PdY₂O₄ (Pbca); r²SCAN; average on-site IFC (Y) 236 N/m; average on-site IFC (Pd) 287 N/m; average on-site IFC (O) 184 N/m
PdBi₂CaO₆ (R3); r²SCAN; average on-site IFC (Ca) 174 N/m; average on-site IFC (Bi) 152 N/m; average on-site IFC (Pd) 575 N/m; average on-site IFC (O) 157 N/m
Ir₂CaBa₃O₉ (P3̄m1); r²SCAN; average on-site IFC (Ba) 85 N/m; average on-site IFC (Ca) 178 N/m; average on-site IFC (Ir) 633 N/m; average on-site IFC (O) 172 N/m
Sr2CuTeO6 (I4/m); r²SCAN; average on-site IFC (Sr) 104 N/m; average on-site IFC (Cu) 181 N/m; average on-site IFC (Te) 722 N/m; average on-site IFC (O) 188 N/m
MoGaO₃ (C2/c); r2SCAN+U; average on-site IFC (Ga) 371 N/m; average on-site IFC (Mo) 342 N/m; average on-site IFC (O) 244 N/m
Ca2GaGeN (P21/m); r²SCAN; average on-site IFC (Ca) 86 N/m; average on-site IFC (Ga) 193 N/m; average on-site IFC (Ge) 119 N/m; average on-site IFC (N) 153 N/m
SnIn₂O₅ (Pnma); r²SCAN; average on-site IFC (In) 205 N/m; average on-site IFC (Sn) 498 N/m; average on-site IFC (O) 210 N/m
indium sesquiselenide (I4₁md); r2SCAN+rVV10; average on-site IFC (In) 146 N/m; average on-site IFC (Se) 113 N/m
ThSO₆H₂ (Pnma); r²SCAN; average on-site IFC (Th) 320 N/m; average on-site IFC (H) 274 N/m; average on-site IFC (S) 1239 N/m; average on-site IFC (O) 363 N/m
In₂ZnTe₂S₂ (P1); r2SCAN+rVV10; average on-site IFC (Zn) 93 N/m; average on-site IFC (In) 136 N/m; average on-site IFC (Te) 112 N/m; average on-site IFC (S) 122 N/m
GaBa₂GeN (P2₁/m); r2SCAN+rVV10; average on-site IFC (Ba) 70 N/m; average on-site IFC (Ga) 164 N/m; average on-site IFC (Ge) 90 N/m; average on-site IFC (N) 118 N/m
Hf₆N (P3̄1m); r²SCAN; average on-site IFC (Hf) 164 N/m; average on-site IFC (N) 194 N/m
half-Heusler IrTiSb (F4̄3m); r²SCAN; average on-site IFC (Ti) 173 N/m; average on-site IFC (Ir) 232 N/m; average on-site IFC (Sb) 217 N/m
indium(II) selenide (Pnnm); r2SCAN+rVV10; average on-site IFC (In) 107 N/m; average on-site IFC (Se) 107 N/m
Pt2Mo-type VNi2 (Immm); r²SCAN; average on-site IFC (V) 167 N/m; average on-site IFC (Ni) 156 N/m
Cu₂CaS₂ (P3̄m1); r²SCAN; average on-site IFC (Ca) 93 N/m; average on-site IFC (Cu) 41 N/m; average on-site IFC (S) 123 N/m
MnCs₄Se₄ (Ccce); r2SCAN+rVV10; average on-site IFC (Cs) 26 N/m; average on-site IFC (Mn) 190 N/m; average on-site IFC (Se) 62 N/m
CaIrO3-type sodium trifluorozincate; r²SCAN; average on-site IFC (Na) 53 N/m; average on-site IFC (Zn) 183 N/m; average on-site IFC (F) 97 N/m
zircon-type yttrium vanadate; r²SCAN; average on-site IFC (Y) 207 N/m; average on-site IFC (V) 821 N/m; average on-site IFC (O) 246 N/m
CoMg₅O₆ (C2/m); r2SCAN+U; average on-site IFC (Mg) 187 N/m; average on-site IFC (Co) 194 N/m; average on-site IFC (O) 193 N/m
ZnBa₂GeO (P2₁/m); r2SCAN+rVV10; average on-site IFC (Ba) 66 N/m; average on-site IFC (Zn) 108 N/m; average on-site IFC (Ge) 90 N/m; average on-site IFC (O) 67 N/m
ScInP₂O₈ (I4̄m2); r²SCAN; average on-site IFC (Sc) 229 N/m; average on-site IFC (In) 245 N/m; average on-site IFC (P) 990 N/m; average on-site IFC (O) 347 N/m
ScAgTe₂O₈ (Cmmm); r²SCAN; average on-site IFC (Ag) 103 N/m; average on-site IFC (Sc) 185 N/m; average on-site IFC (Te) 603 N/m; average on-site IFC (O) 196 N/m
antifluorite disodium selenide (Fm3̄m); r2SCAN+rVV10; average on-site IFC (Na) 38 N/m; average on-site IFC (Se) 66 N/m
CsCd(NO2)3 (R3); r²SCAN; average on-site IFC (Cs) 39 N/m; average on-site IFC (Cd) 95 N/m; average on-site IFC (N) 649 N/m; average on-site IFC (O) 360 N/m
CrPSeS3 (C2/m); r2SCAN+rVV10; average on-site IFC (Cr) 191 N/m; average on-site IFC (P) 341 N/m; average on-site IFC (Se) 137 N/m; average on-site IFC (S) 166 N/m
ZrCrAgS₄ (Imma); r²SCAN; average on-site IFC (Ag) 64 N/m; average on-site IFC (Cr) 156 N/m; average on-site IFC (Zr) 140 N/m; average on-site IFC (S) 136 N/m
ThCr2Si2-type Co₂SrSi₂; r²SCAN; average on-site IFC (Sr) 99 N/m; average on-site IFC (Co) 212 N/m; average on-site IFC (Si) 186 N/m
SrMgTe2 (R-3m); r2SCAN+rVV10; average on-site IFC (Sr) 69 N/m; average on-site IFC (Mg) 38 N/m; average on-site IFC (Te) 71 N/m